## tetragonal Na6O2ClI in P4/mmm
DFT-PBE results
conventional cell volume: 199.8 Å³
number of formula units Z: 1

## Ga3PAs2 in I-4m2
DFT-PBEsol results
conventional cell volume: 261.6 Å³
number of formula units Z: 2

## brannerite-type ZnV2O6 in C2/m
PET-MAD-S 1.6 (machine-learned potential) results
conventional cell volume (18 atoms): 197.7 Å³

## zinc-blende ZnPo
DFT-PBEsol results
conventional cell volume (Z = 4): 247.8 Å³

## orthorhombic NbSi4C4Sn in Imm2
DFT-PBE results
conventional cell volume: 267.8 Å³
number of formula units Z: 2

## orthorhombic CuRhCo12Pd2 in Imm2
PET-OMat-S (machine-learned potential) results
conventional cell volume: 377.0 Å³
number of formula units Z: 2

## tetragonal Rh8Ir in I4/mmm
DFT (r2SCAN) results
conventional cell volume: 247.9 Å³
number of formula units Z: 2

## monoclinic RePd6Au2 in C2/m
DFT-PBEsol results
conventional cell volume (Z = 2): 269.0 Å³
volume per atom: 14.94 Å³